crystal, space group, functional, net magnetic moment [μB per atom]
Na4AgPbBi2, Pm, r²SCAN+rVV10, 0.0
Lu5Re2O12, C2/m, DFT-r2SCAN, 0.0
Zr2Al, Cmmm, DFT-r2SCAN, 0.0
Al(SCN)S, Pmn21, r²SCAN+rVV10, 0.0
Bi2NbBr2, I4/mmm, DFT-PBE, 0.0
CaGe2S5, Fd-3m, r²SCAN+rVV10, 0.0
Mn2Pd4InSb, P4/mmm, DFT-r2SCAN, 1.1
CsK2PdF5, P4/mbm, DFT-HSE06, 0.0